With r2SCAN meta-GGA, we obtain for Sc3Rh4Bi (#166) an interband ε2 (0.5 eV) of 40, an interband ε2 (0.75 eV) of 41, an interband ε2 (1 eV) of 37, an interband ε2 (1.25 eV) of 32, an interband ε2 (1.5 eV) of 20 and an interband ε2 (2 eV) of 16.
With r2SCAN meta-GGA, we obtain for YMg2Au2Ga2 (R-3m) an interband ε2 (0.5 eV) of 70, an interband ε2 (0.75 eV) of 37, an interband ε2 (1 eV) of 24, an interband ε2 (1.25 eV) of 16, an interband ε2 (1.5 eV) of 9.0 and an interband ε2 (2 eV) of 8.1.
Calculations on Y2Ir3AuSi4 (#115) with r2SCAN meta-GGA yield an interband ε2 (0.5 eV) of 62, an interband ε2 (0.75 eV) of 56, an interband ε2 (1 eV) of 36, an interband ε2 (1.25 eV) of 29, an interband ε2 (1.5 eV) of 19 and an interband ε2 (2 eV) of 12.
Calculations on Ta2NbWB4 (#38) with r2SCAN meta-GGA yield an interband ε2 (3 eV) of 14 and an interband ε2 (5 eV) of 13.